[SevenNet-0 (machine-learned potential)] beta-ErH2 (Fm-3m), -2% biaxial strain in the (110) plane: total energy per atom referenced to zero strain = 3.495 meV/atom, avg. in-plane stress (+ = tension) = -2.489 GPa
[r2SCAN] Sr2Ag3Ga4Al (P-4m2): unscreened plasma energy of the conduction electrons = 5.33 eV, smallest principal Drude plasma energy ħω_p = 4.12 eV, position of the lowest plasmon resonance = 12.04 eV, negative of the ratio of the real to the imaginary part of the permittivity at 633 nm = 0.54, absorptance averaged over the solar spectrum in the opaque limit = 32 %, luminous transmittance of a 10 nm thick film = 32 %